We ran r2SCAN meta-GGA on AlY₉Ge₃S₂₁ (#146) and found that its clamped-ion dielectric permittivity ε(∞) is 6.64, its frequency of the lowest Γ-point optical mode is 48 cm-1, its maximum zone-center phonon frequency with LO-TO splitting is 435 cm-1 and its mean polar phonon frequency is 175 cm-1. When MgLaON (#29) is calculated with HSE06 hybrid DFT, the clamped-ion dielectric permittivity ε(∞) is 4.93, the n is 2.22, the birefringence δ is 0.180, the normal-incidence reflectivity from ε∞ is 0.143 and the electronic polarisability is 8.51 Å³ per formula unit. We ran HSE06 hybrid DFT on Mg₃PtO₈B₂ (#12) and found that its clamped-ion dielectric permittivity ε(∞) is 3.63, its n is 1.91, its birefringence δ is 0.235, its normal-incidence reflectivity from ε∞ is 0.097 and its electronic polarisability is 15.3 Å³ per formula unit. As measured, KI (Fm-3m) has an electronic permittivity of 2.7 (cubic). We ran r²SCAN with spin-orbit coupling, by independent particles and with the shift to HSE06's gap on KI (#225) (lattice parameters and atomic positions from r2SCAN+rVV10) and found that its clamped-ion dielectric permittivity ε(∞) is 2.97. We ran r²SCAN and r²SCAN+rVV10 on ScAuTe₂ (#113) and found that its clamped-ion dielectric permittivity ε(∞) is 16.4, its ionic permittivity is 7.98, its n is 4.05, its birefringence δ is 0.459, its normal-incidence reflectivity from ε∞ is 0.365 and its electronic polarisability is 20.5 Å³ per formula unit. When Cr₄GeS₈ (#216) is calculated with HSE06 hybrid DFT, the clamped-ion dielectric permittivity ε(∞) is 8.17, the n is 2.86, the birefringence δ is 0.000, the normal-incidence reflectivity from ε∞ is 0.232 and the electronic polarisability is 40.4 Å³ per formula unit. When LaCuSeS (P21/c) is calculated with r2SCAN meta-GGA, the clamped-ion dielectric permittivity ε(∞) is 9.07, the ionic permittivity is 10.6, the n is 3.01, the birefringence δ is 0.154, the normal-incidence reflectivity from ε∞ is 0.251 and the electronic polarisability is 15.1 Å³ per formula unit. We ran HSE06 hybrid DFT on MnMg₂N₃ (#36) and found that its clamped-ion dielectric permittivity ε(∞) is 6.41, its n is 2.53, its birefringence δ is 0.189, its normal-incidence reflectivity from ε∞ is 0.188 and its electronic polarisability is 10.8 Å³ per formula unit. We ran r²SCAN and HSE06 on CsVP2S7 (C2) and found that its clamped-ion dielectric permittivity ε(∞) is 4.47, its ionic permittivity is 5.06, its n is 2.11, its birefringence δ is 0.480, its normal-incidence reflectivity from ε∞ is 0.128 and its electronic polarisability is 36.8 Å³ per formula unit. We ran HSE06 hybrid DFT on BaMo₂O₁₄P₃ (#9) and found that its clamped-ion dielectric permittivity ε(∞) is 3.61, its n is 1.90, its birefringence δ is 0.212, its normal-incidence reflectivity from ε∞ is 0.096 and its electronic polarisability is 30.2 Å³ per formula unit. When CuGdS₂ (#14) is calculated with HSE06 hybrid DFT, the clamped-ion dielectric permittivity ε(∞) is 7.57, the n is 2.75, the birefringence δ is 0.091, the normal-incidence reflectivity from ε∞ is 0.218 and the electronic polarisability is 12.4 Å³ per formula unit. We ran HSE06 hybrid DFT on RuBi₂CaO₆ (#5) and found that its clamped-ion dielectric permittivity ε(∞) is 5.78, its n is 2.40, its birefringence δ is 0.141, its normal-incidence reflectivity from ε∞ is 0.170 and its electronic polarisability is 20.5 Å³ per formula unit.